Computed values

At the r2SCAN meta-GGA level, orthorhombic ScTi2N3 [Immm] shows a % change in a per 1% change in cell volume of 0.33, a percentage b-axis strain at 1% volumetric strain of 0.34 and a percent c-axis strain at 1% volumetric strain of 0.34.

According to r²SCAN+rVV10, 1T-niobium(IV) selenide [P-3m1] has a % change in a per 1% change in cell volume of 0.16 and a percent c-axis strain at 1% volumetric strain of 0.69.

According to r2SCAN meta-GGA, SrHfO3 [Pnma] has a % change in a per 1% change in cell volume of 0.34, a percentage b-axis strain at 1% volumetric strain of 0.34 and a percent c-axis strain at 1% volumetric strain of 0.32.

According to r²SCAN+rVV10, Ca4Bi2O [I4/mmm] has a % change in a per 1% change in cell volume of 0.31 and a percent c-axis strain at 1% volumetric strain of 0.37.

At the r2SCAN meta-GGA level, chalcopyrite AgGaS2 [I-42d] shows a % change in a per 1% change in cell volume of 0.28 and a percent c-axis strain at 1% volumetric strain of 0.44.

According to r²SCAN+U, La3Ni2O6 [I4/mmm] has a % change in a per 1% change in cell volume of 0.28 and a percent c-axis strain at 1% volumetric strain of 0.45.

At the r2SCAN meta-GGA level, monoclinic Ta4CN [C2/m] shows a % change in a per 1% change in cell volume of 0.32, a percentage b-axis strain at 1% volumetric strain of 0.35 and a percent c-axis strain at 1% volumetric strain of 0.34.

According to r2SCAN meta-GGA, SrPtGe3 [I4mm] has a % change in a per 1% change in cell volume of 0.35 and a percent c-axis strain at 1% volumetric strain of 0.31.

According to r2SCAN meta-GGA, hexagonal tungsten monocarbide [P-6m2] has a % change in a per 1% change in cell volume of 0.36 and a percent c-axis strain at 1% volumetric strain of 0.27.

According to r2SCAN meta-GGA, tetragonal Fe5SiB2 [I4/mcm] has a % change in a per 1% change in cell volume of 0.31 and a percent c-axis strain at 1% volumetric strain of 0.38.

At the r²SCAN+rVV10 level, MgZnSe2 [Cm] shows a % change in a per 1% change in cell volume of 0.33, a percentage b-axis strain at 1% volumetric strain of 0.35 and a percent c-axis strain at 1% volumetric strain of 0.32.

At the r2SCAN meta-GGA level, Mg2TaN3 [C2/m] shows a % change in a per 1% change in cell volume of 0.32, a percentage b-axis strain at 1% volumetric strain of 0.31 and a percent c-axis strain at 1% volumetric strain of 0.38.

According to r²SCAN+rVV10, orthorhombic Ba2MgAsP [Cmc21] has a % change in a per 1% change in cell volume of 0.28, a percentage b-axis strain at 1% volumetric strain of 0.39 and a percent c-axis strain at 1% volumetric strain of 0.33.

At the r2SCAN meta-GGA level, orthorhombic Ga2SnO4 [Ama2] shows a % change in a per 1% change in cell volume of 0.31, a percentage b-axis strain at 1% volumetric strain of 0.46 and a percent c-axis strain at 1% volumetric strain of 0.23.

At the r2SCAN meta-GGA level, LuCu2Si2 [I4/mmm] shows a % change in a per 1% change in cell volume of 0.37 and a percent c-axis strain at 1% volumetric strain of 0.26.

At the r2SCAN meta-GGA level, monoclinic Ag2Ga2TeS3 [C2] shows a % change in a per 1% change in cell volume of 0.39, a percentage b-axis strain at 1% volumetric strain of 0.39 and a percent c-axis strain at 1% volumetric strain of 0.19.